Computed values

compound	space group	system	functional	remark	surface formation energy [J m-2]
Cu2WO5(10-1) slab	No. 12	-	r²SCAN	-	0.29
palladium(II) selenide (PdSe)	No. 135	(310) surface plane	r²SCAN	-	0.76
PdNi2Sn4(110) slab	No. 12	3.9 Å thick	PBEsol	-	1.17
AlAsO3	Pnma	(111) surface	r²SCAN	-	0.30
MnNi4	I4/m	(110) surface	r²SCAN	-	2.38
NiAs-type magnesium polonide(11-24) slab	-	-	r²SCAN+rVV10	-	0.46
Ag2BiZn2GaTe2O12(112) slab	No. 142	-	r²SCAN	-	1.09
Fe4B(110) slab	No. 114	-	r²SCAN	-	2.24
Cs3WMoN5	R3c	(11-20) surface	r²SCAN	-	0.82
WMoO6	Amm2	(110) surface	r²SCAN	perhaps lowered by a distortion	0.56
Be8Sn7CAs12P4(2-10) slab	No. 1	-	r²SCAN	may be polar	0.86
Bi3FeO7	P21	(10-2) surface	r²SCAN+U+rVV10	-	0.65